First-principles data

Formula & Symmetry & Method & Result \\
\hline
Ca2Ge2PAs3 & #5 & PBEsol & cell volume (16 atoms) 386.3 Å³; volume per atom 24.14 Å³ \\
ZrNbN2 & #2 & PBEsol & volume of the unit cell (8 atoms) 88.46 Å³ \\
La3PS2 & Immm & HSE06 & volume of the unit cell 311.5 Å³; number of formula units Z 2 \\
B2 LiHg & - & PBEsol & cell volume (Z = 1) 35.07 Å³ \\